DFT results

glassy Si0.56Zr0.23B0.21O1.895 / r2SCAN+rVV10 (remark: a learned potential made the glass; this method failed its lab check; its conductivities tend to be low) / Allen–Feldman thermal conductivity κAF at 300 K 0.678 W/m-K / thermal diffusivity κ/(ρc) at 300 K 0.375 mm²/s